{"formula": "Ba3In2O5Cl2", "sg": "I4/mmm", "case": "partner: Ag(111)", "xc": "r²SCAN+rVV10", "W_ad on Ag(111) (r²SCAN+rVV10) [J/m²]": 0.41, "ratio of work of adhesion to work of cohesion for the interface with Ag(111) (DFT, r2SCAN+rVV10)": 0.18, "Ag(111) interface energy σ_int from r2SCAN+rVV10 [J/m²]": 1.03}